Computed values

1. monoclinic Ca$_2$Si$_9$B$_{36}$C (Cm): DFT-r2SCAN average on-site IFC (Ca) 103 N/m, average on-site IFC (Si) 243 N/m, average on-site IFC (B) 319 N/m, average on-site IFC (C) 392 N/m
2. rhombohedral calcium uranate (CaUO$_4$) (R$\bar{3}$m): DFT-r2SCAN average on-site IFC (Ca) 119 N/m, average on-site IFC (U) 551 N/m, average on-site IFC (O) 183 N/m
3. triclinic BaAuF$_6$ (P$\bar{1}$): DFT-r2SCAN average on-site IFC (Ba) 77 N/m, average on-site IFC (Au) 677 N/m, average on-site IFC (F) 115 N/m
4. PtGeSe4 (C2/m): r2SCAN+rVV10 average on-site IFC (Pt) 315 N/m, average on-site IFC (Ge) 143 N/m, average on-site IFC (Se) 137 N/m
5. AgInGeSe4 (I-4): r2SCAN+rVV10 average on-site IFC (Ag) 49 N/m, average on-site IFC (In) 134 N/m, average on-site IFC (Ge) 210 N/m, average on-site IFC (Se) 123 N/m
6. Ti7TaC8 (Fm-3m): DFT-r2SCAN average on-site IFC (Ti) 274 N/m, average on-site IFC (Ta) 347 N/m, average on-site IFC (C) 257 N/m
7. Cu3GeO4 (Pmn21): DFT-r2SCAN average on-site IFC (Cu) 108 N/m, average on-site IFC (Ge) 503 N/m, average on-site IFC (O) 209 N/m
8. hexagonal silver cobalt oxide (AgCoO$_2$) (P6$_3$/mmc): r2SCAN+U average on-site IFC (Ag) 158 N/m, average on-site IFC (Co) 500 N/m, average on-site IFC (O) 281 N/m